DFT results

We ran DFT-PBEsol on B2GaN2P in I-4m2, No. 119 (+3.6% (001) biaxial strain) and found that its polycrystalline longitudinal sound velocity is 9.297 km/s, its aggregate shear-wave velocity V_S is 5.731 km/s and its Debye temperature from elastic constants is 873.7 K.